formula & symmetry & theory & remark & result \\
\hline
HgIn4P4S & R3m & r2SCAN + SOC & The undoped crystal's own electrons and holes change the coefficient by 10 μV/K or more up to 10¹⁸ per cm³ at 900 K, and the second set's often at heavier doping and lower temperature too. Those values hang on the gap, and on giving electrons and holes the same relaxation time. r2SCAN usually makes a gap too narrow. HSE06 gives these bands a gap of 1.16 eV & undoped Seebeck coefficient with scattering by density of states (600 K) -627 μV/K; undoped Seebeck coefficient with scattering by density of states (900 K) -408 μV/K \\
luzonite Ga3AlAs4 & - & HSE06 + SOC & - & undoped Seebeck coefficient with scattering by density of states (900 K) -814 μV/K \\
BaAu2O4 & I4_1/a & r2SCAN + SOC & The holes are so heavy that they may hop rather than move in bands, which the calculation assumes & undoped Seebeck coefficient with scattering by density of states (900 K) 96 μV/K \\
BaSn2O3 & Imma & HSE06 + SOC & - & undoped Seebeck coefficient with scattering by density of states (600 K) -246 μV/K; undoped Seebeck coefficient with scattering by density of states (900 K) -175 μV/K \\
roquesite (copper indium disulfide) & - & HSE06 + SOC & - & undoped Seebeck coefficient with scattering by density of states (900 K) -636 μV/K \\
stannite copper zinc tin selenide & - & r2SCAN + SOC & The undoped crystal's own electrons and holes change the coefficient by 10 μV/K or more up to 10¹⁹ per cm³ at 300 K, up to 10²⁰ at 600 K and up to 10²⁰ at 900 K, and the second set's often at heavier doping and lower temperature too. Those values, of which some even have their sign reversed, hang on the gap, and on giving electrons and holes the same relaxation time. r2SCAN usually makes a gap too narrow. HSE06 gives these bands a gap of 0.57 eV & undoped Seebeck coefficient with scattering by density of states (300 K) -66 μV/K; undoped Seebeck coefficient with scattering by density of states (600 K) -33 μV/K; undoped Seebeck coefficient with scattering by density of states (900 K) -24 μV/K \\
ErAgPb & P-62m & DFT-HSE06 & - & undoped Seebeck coefficient with scattering by density of states (300 K) -10 μV/K; undoped Seebeck coefficient with scattering by density of states (600 K) -13 μV/K; undoped Seebeck coefficient with scattering by density of states (900 K) -11 μV/K \\
Ag2CdSiSe2S2 & Fmm2 & HSE06 + SOC & - & undoped Seebeck coefficient with scattering by density of states (900 K) -852 μV/K \\